First-principles data

formula; symmetry; theory; unit cell volume [Å³]; number of atoms in the cell
BaAlGeH; P3m1; r²SCAN+rVV10; 84.92; 4